According to DFT-r2SCAN, Sc4Ru3Cu [P4/mmm] has a principal EFG component Vzz at the Sc site of -1.15 ×10²¹ V/m², a (Vxx − Vyy)/Vzz at the Sc site of 0.81, a magnitude of e²qQ/h at the Sc site of 6.11 MHz, a highest-frequency Sc NQR line of 1.22 MHz, a principal EFG component Vzz at the Cu site of 0.22 ×10²¹ V/m² and a (Vxx − Vyy)/Vzz at the Cu site of 0.00.
At the DFT-r2SCAN level, CaCoRuC2 [I-4m2] shows a principal EFG component Vzz at the C site of 0.54 ×10²¹ V/m² and a (Vxx − Vyy)/Vzz at the C site of 1.